ZnAlPS [#160] by PBEsol → conventional cell volume (hexagonal axes, 12 atoms) 238.0 Å³